First-principles data

When LiTcO3 (space group Pm-3m) is calculated with DFT (r2SCAN), the enthalpy of formation is -1.68 eV per atom.

When NiRuGdSi2 (space group I-4m2) (+1.5% uniaxial deformation along [001]) is calculated with LDA (VWN), the net magnetization is 1.41 μB per atom.

We ran PBEsol on GaN: the GaN(10−10) surface with 2 N and 4 H added, structure 7d075b and found that its E − E_start is -6.70 eV.

When Ga5Rh3 (space group P-1) is calculated with r2SCAN+rVV10, from the Fermi surface, the direction-averaged plasma frequency is 1.84 eV.